Computed values

ScPS4 (scandium thiophosphate) (space group P-1, No. 2)
functional: vdW-DF2
calculated band gap: 1.62 eV

CaZrAu2Ga2 (space group P-6m2, No. 187)
functional: r2SCAN
quadrupole coupling size (Zr): 8.95 MHz
highest NQR line (Zr): 2.69 MHz
field gradient Vzz (Ga): 8.05 ×10²¹ V/m²
field gradient's asymmetry (Ga): 0.00
quadrupole coupling size (Ga): 33.3 MHz
highest NQR line (Ga): 16.6 MHz

V4GeSiC2 (space group P-6m2, No. 187)
functional: r2SCAN
field gradient Vzz (Ge): -17.4 ×10²¹ V/m²
field gradient's asymmetry (Ge): 0.00
quadrupole coupling size (Ge): 82.3 MHz
highest NQR line (Ge): 13.7 MHz
field gradient Vzz (Si): -6.55 ×10²¹ V/m²
field gradient's asymmetry (Si): 0.00

SrPt2Sn2 (space group C2/m)
functional: r2SCAN
absorption of a small sphere in water (400 to 700 nm): 24 μm²/μm³
absorption of a small sphere in water (700 to 1350 nm): 6.5 μm²/μm³

Cs3TbBi2Te6 (space group C2/m, No. 12)
functional: r2SCAN+rVV10 shifted to the HSE06 gap
remark: 4f levels left out
calculated onset above band gap: 0.22 eV
onset of direct absorption at 10 per μm: 2.51 eV
direct absorption at 589 nm: 0.00 per μm
efficiency of an ideal solar cell 0.5 μm thick by direct absorption: 12.5 %

Bi2SiO5 (space group Cmc21), N on O's site, site 4a at 0 0.48 0.7
functional: HSE06
transition level above valence band (+3/+2): 0.11 eV
transition level below conduction band (+3/+2): 3.91 eV
transition level above valence band (0/-1): 1.32 eV
transition level below conduction band (0/-1): 2.70 eV

YScTeO6 (space group P-31c, No. 163), at 300 K
functional: r2SCAN
median free path (heat carriers): 55 nm
median speed (heat carriers): 3.3 km/s
median lifetime (heat carriers): 14 ps

Y7In3N2 (space group Cmmm, No. 65)
functional: r2SCAN
volume: 23.2 Å³ per atom

calcite-type magnesium carbonate, -4.5% uniaxial strain along [1-100]
functional: PBEsol
lowest optical phonon at the zone centre (negative if imaginary): 199.1 cm⁻¹
mean lattice thermal conductivity at 300 K: 15.52 W/(m K)
mean lattice thermal conductivity at 300 K with a single isotope of each element: 15.79 W/(m K)
measured: unstrained MgCO3 (magnesite, R-3c): thermal conductivity = 5.82 W/(m K) (298 K, natural)

ordered InSe0.75S0.25 (space group Pmn21, No. 31), (010) surface, terminated by 2 In, with 2 Se beneath, from the bulk band edges
functional: r2SCAN+rVV10
surface ionization energy: 5.06 eV

Y5Sb2 (space group C2/c, No. 15)
functional: r2SCAN+rVV10
volume: 29.7 Å³ per atom

Ta4Co3 (space group P6/mmm, No. 191)
functional: MS-PBEl
formation energy: -0.18 eV per atom

Ba2Ag15Ga2 (space group R-3m)
functional: r2SCAN
states at the Fermi level: 0.40 per eV per atom

MgIn4P4Te (space group Imm2, No. 44)
functional: r2SCAN
electronic permittivity by r2SCAN: 8.63

Cs3Cl2Br (space group P-3m1, No. 164)
functional: TPSS
mean electron effective mass: 0.40 electron masses

Y3Mg3Pt2Ag (space group P-62m, No. 189)
functional: r2SCAN
resistivity times mean free path along worst axis: 25.0 ×10⁻¹⁶ Ω m²